{"compound": "WGeSiO6", "space_group": "No. 3", "method": "PBE", "unit cell volume (Z = 1) [Å³]": 148.1, "volume per atom [Å³]": 16.46}
{"compound": "PtCoNiSi6", "space_group": "No. 44", "method": "PET-OMat-S (machine-learned potential)", "cell volume V (Z = 2) [Å³]": 252.6}
{"compound": "Rh7In", "space_group": "No. 225", "method": "r2SCAN", "conventional cell volume [Å³]": 459.2, "number of atoms in the cell": 32, "volume per atom [Å³]": 14.35}
{"compound": "InAlZnO4", "space_group": "No. 160", "method": "LDA+U", "volume of the unit cell (hexagonal axes) [Å³]": 228.6, "number of formula units Z": 3}
{"compound": "IrSi4As2", "space_group": "No. 8", "method": "r2SCAN", "unit cell volume [Å³]": 256.6, "number of formula units Z": 2, "volume per atom [Å³]": 18.33}
{"compound": "Li4Ba4ScB30", "space_group": "No. 83", "method": "r2SCAN", "unit-cell volume (Z = 1) [Å³]": 397.8, "volume per atom [Å³]": 10.20}
{"compound": "CuAu-ordered GaAlN2", "space_group": "No. 115", "method": "PBE", "cell volume [Å³]": 45.09, "number of formula units Z": 1, "volume per atom [Å³]": 11.27}
{"compound": "LiV2O4", "space_group": "No. 227", "method": "r2SCAN", "unit cell volume (Z = 8) [Å³]": 553.3}
{"compound": "Sc4As2S3", "space_group": "No. 11", "method": "r2SCAN+rVV10", "unit-cell volume [Å³]": 379.3, "number of atoms in the cell": 18}
{"compound": "P2H3Br3", "space_group": "No. 2", "method": "r2SCAN+D4", "unit cell volume [Å³]": 342.1, "number of formula units Z": 2}
{"compound": "Pt8Sb", "space_group": "No. 139", "method": "r2SCAN", "unit cell volume [Å³]": 284.2, "number of formula units Z": 2}
{"compound": "KScO2", "space_group": "P63/mmc", "method": "r2SCAN", "cell volume (8 atoms) [Å³]": 109.0}
{"compound": "Mg2Pt9Ir", "space_group": "No. 123", "method": "optB86b-vdW", "volume of the unit cell [Å³]": 182.8, "number of formula units Z": 1, "volume per atom [Å³]": 15.23}
{"compound": "KBa2PO", "space_group": "No. 123", "method": "HSE06", "conventional cell volume [Å³]": 139.8, "number of atoms in the cell": 5}
{"compound": "CsKCd2As2", "space_group": "C2/m", "method": "r2SCAN+D3(BJ)-ATM", "volume of the conventional unit cell [Å³]": 381.1, "number of atoms in the cell": 12}
{"compound": "tantalum disilicide", "space_group": "No. 63", "method": "r2SCAN+SOC", "conventional cell volume [Å³]": 178.9, "number of atoms in the cell": 12, "volume per atom [Å³]": 14.91}